Calculated properties

Calculations on NbNi15Sb4 (space group C2/m) with r2SCAN yield a mass per unit volume of 9.75 g/cm³, an energy relative to competing phases of 36 meV/atom, a cohesive energy of the solid of 4.44 eV atom⁻¹ and a total DOS at the Fermi energy of 0.62 per eV per atom.